Computed values

A native O interstitial in FeO (iron(II) oxide) (C2/c) was studied in r2SCAN+U, where its effective volume of one added oxygen atom equals 12.7 Å^3, its M_tot(host cell + one O atom) − M_tot(host cell) equals 2 μ_B and its magnitude of the relaxation volume of a single O interstitial equals 12.71 Å^3.